DFT results

crystal, symmetry, case, functional, share of the equilibrium shape on {115} [%]
Ba7B30, #123, face: (1 1 5), r2SCAN+rVV10, 0.0